Calculated properties

Crystal, Space group, System, Functional, Remark, Result
orthorhombic LaNb₆Sn₆, "Immm, #71", -, r²SCAN, -, unscreened free-carrier plasma energy ħω_p 2.32 eV; minimum unscreened ħω_p over polarizations 2.07 eV; energy of the lowest plasmon mode 16.46 eV; α_s (opaque sample) 45 %; daylight transmittance of a 10 nm film 27 %; spectral width of the hyperbolic regime 0.00 eV
rutile SnO₂, -, cadmium dopant on a tin site (Cd(Sn)), HSE, further charges may be stable, (1-/0) charge transition level above the VBM 0.92 eV; (1-/0) charge transition level below the CBM 1.92 eV; (2-/1-) charge transition level above the VBM 1.31 eV; (2-/1-) charge transition level below the CBM 1.53 eV
orthorhombic Cs₃RhO₃, "Cmcm, #63", -, r²SCAN+rVV10, -, principal component of the electric field gradient at the rhodium site -41.0 ×10²¹ V/m²; rhodium electric field gradient (EFG) asymmetry parameter 0.10
SrCu2In2, C2/m, -, r²SCAN, -, Sr 4d PDOS at E_F (states/eV/Sr atom) 0.52; Cu 3d PDOS at E_F (states/eV/Cu atom) 0.11; In 5s PDOS at E_F (states/eV/In atom) 0.081; In 5p PDOS at E_F (states/eV/In atom) 0.73
monoclinic K₂CrNpTe₄, "P2/m, #10", -, r²SCAN+rVV10, -, density of states at the Fermi level with spin-orbit coupling 0.26 per eV per atom
orthorhombic Ca₇Bi₃N₂, "Cmmm, #65", -, r²SCAN+rVV10, -, spectral width of the hyperbolic regime 0.19 eV; avg. Im ε_inter for λ from 800 to 2500 nm 5.0
orthorhombic Cs₂MoS₄, "Pnma, #62", -, r²SCAN+rVV10, -, band gap pressure coefficient -35.5 meV/GPa; computed band gap volume deformation potential 0.61 eV; computed a_V (lowest direct gap) 0.61 eV; bulk modulus B 17.1 GPa
Tb5V2O12, P-1, -, r²SCAN+U, -, energy separation to the next valence band of the same spin 1.07 eV